Computed values

HgAl2S4 in I-4, No. 82 by PET-OMAD-S (machine-learned potential) -> elastic constant C44 30.81 GPa, highest zone-centre vibration of the computed cell 445.9 cm⁻¹, Poisson's ratio (Hill average) 0.263, longitudinal speed of sound in a polycrystal 4.136 km/s, transverse speed of sound in a polycrystal 2.346 km/s, elastic Debye temperature 276.8 K